## Sc5Al2N7 (No. 166), +0.5% biaxial strain in the (0001) plane
PBEsol results
strain energy E_s: 0.846 meV/atom
mean in-plane stress σ_∥ (positive = tensile): 2.600 GPa

## K3CrPu2S6 (No. 12)
r2SCAN results
electron density-of-states effective mass: 3.0 m_0
conduction band effective density of states N_c at 300 K: 1.3e+20 cm^-3
CB1–CB2 separation within the CBM spin channel: 0.00 eV
spin splitting between the conduction band edges: 1.00 eV
hole effective mass m_h*: 2.8 m_0
density of states effective mass of holes: 1.8 m_0

## TaMoB (001) surface (No. 63)
r2SCAN results
surface energy: 3.65 J/m^2

## La2BC2 (No. 12)
r2SCAN results
remark: elastically unstable
elastic modulus c11: 195 GPa
elastic modulus c12: 47.7 GPa
elastic modulus c13: 37.2 GPa
elastic modulus c22: 207 GPa
elastic modulus c23: 29.9 GPa
elastic modulus c33: 288 GPa

## ZnAlCr4S8 (No. 216), at 300 K
r2SCAN results
median heat-carrier MFP: 150 nm
median v_g (heat carriers): 3.4 km s⁻¹
median relaxation time of heat-carrying phonons: 38 ps

## CaGaSb (No. 62)
r2SCAN+rVV10 shifted to the HSE06 gap results
long-wavelength limit of the optical refractive index n_∞: 4.07
ε_inf: 16.5
589 nm refractive index: 4.71
Δn (long-wavelength limit): 0.432
birefringence at 589 nm: 0.951
direct optical absorption onset E_onset at 1 μm⁻¹: 0.82 eV

## Mg2Sc2Pd3Pt9 (No. 8), Cm order with 42% unlike pairs
HISS results
remark: doubtful: it includes the strain energy of another functional's geometry
energy per atom referenced to the I4/mmm atomic arrangement: -3.474 meV/atom

## Li2Mn3F8 (No. 166), start: HSE06
spin-polarised G₀W₀@HSE06 (with r2SCAN+U's spin-orbit coupling added) results
QP band gap E_g (G0W0/HSE06, with SOC): 7.28 eV
energy separation between spin-up and spin-down conduction band minima from one-shot GW on HSE06 with spin-orbit interaction: 0.62 eV
separation between the CBM and the lowest empty d state in spin-orbit-corrected one-shot GW starting from HSE06: 2.40 eV